Simulation summary

Al2SiTe (space group I-42d) / HSEsol / formation enthalpy -0.2 eV per atom